Calculated properties

According to r2SCAN, NaNbB2O6 (space group Cc) has a cell volume (Z = 4) of 540.0 Å³.

According to r2SCAN, Ba2Au4Zn3Ga (space group P-4m2) has a cell volume of 226.9 Å³ and a number of atoms in the cell of 10.